Calculated properties

Within DFT-LDA, TaAlO4 [Pc] is found to have a unit cell volume (12 atoms) of 113.6 Å³.